Ba₃Zr₂S₇ [I4/mmm], (001) face / r2SCAN meta-GGA / valence band maximum below the vacuum level 4.60 eV
Sr₄Ag₃In [Pmm2] / r2SCAN meta-GGA / bulk modulus 29 GPa
YTiNi [P4/nmm] / revTPSS / volume 19.0 Å^3/atom
BiCrF₆ [R3̄] / r2SCAN+U / 300 K effective density of valence-band states NV 2.5e+20 per cm³ / VB1–VB2 splitting in the spin channel of the VBM 0.14 eV / E_VBM − E_VBM(opposite spin) 1.18 eV
Rb₂ReO₂F₄ [C2/m] / HSE06 hybrid DFT / theoretical bandgap energy 3.40 eV
C-type dysprosium sesquioxide / r2SCAN meta-GGA / vibrational Helmholtz free energy at 50 K 57 meV per atom / vibrational Helmholtz free energy at 100 K 55 meV per atom / vibrational Helmholtz free energy at 200 K 44 meV per atom / vibrational Helmholtz free energy at 298 K 25 meV per atom / vibrational Helmholtz free energy at 600 K -71 meV per atom / vibrational Helmholtz free energy at 1000 K -255 meV per atom
Cu₃Mn(SeO₃)₄ [P1̄] / r2SCAN+U / minimum Se–O interatomic distance 1.70 Å / minimum Cu–O interatomic distance 1.91 Å / minimum Mn–O interatomic distance 2.04 Å
Ca3N2 [R-3c], at 300 K / r2SCAN meta-GGA / κL,a 7.0 W/(m·K) / lattice thermal conductivity along the b axis 7.0 W/(m·K) / lattice thermal conductivity along [001] 8.2 W/(m·K)
Sr₂MgBiSb [Cmc2₁], Va_Mg center, growth conditions most conducive to defect formation / r2SCAN+rVV10 with HSE06 band edges (remark: further charges may be stable) / defect formation energy at the valence band maximum (q = -1) 2.02 eV / defect formation energy at the valence band maximum (q = -2) 2.18 eV
borane trimethylamine complex (C₃H₁₂BN) [P2₁/c] / r2SCAN+rVV10 / Bader volume averaged over C sites 8.8 Å3 / Bader volume averaged over H sites 7.6 Å3 / Bader volume averaged over B sites 3.2 Å3 / Bader volume averaged over N sites 11.6 Å3
Mg6TiO8 [Fm-3m] / r2SCAN meta-GGA / shear modulus of elasticity 109 GPa / Young's modulus of elasticity 263 GPa
La₃SiTe₂ [Immm] / r2SCAN+rVV10 / bulk modulus 59 GPa
K2SbF5 [Cmcm] / r2SCAN shifted to the HSE06 gap / static refractive index n(0) 1.55 / electronic contribution to the dielectric constant 2.40 / refractive index at 589 nm 1.57 / optical birefringence (λ → ∞) 0.060 / Δn at 589 nm 0.067 / Abbe number 43
melt-quenched amorphous Ge₀.₄₇Se₀.₃Te₀.₂₃ / r2SCAN+rVV10 (remark: a learned potential made the glass; its conductivities tend to be high) / k_min(300 K) in the Cahill-Pohl model 0.34 W/(m·K) / Cahill minimum lattice thermal conductivity κ_min at high temperature 0.34 W/(m·K) / speed of sound (longitudinal) 2.71 km/s / shear sound velocity 1.52 km/s
Mg₅SeS₄ [I4/mmm], N_Se center / r2SCAN with HSE06 band edges (remark: further charges may be stable) / full width at half maximum of the emission band at 300 K for electron capture at charge 0 0.42 eV
chromic chloride (CrCl₃) [C2/m] / vdW-DF3-opt2 / E_f -1.32 eV per atom; vs lab value: formation enthalpy = -136.2 kcal/mol (violet form)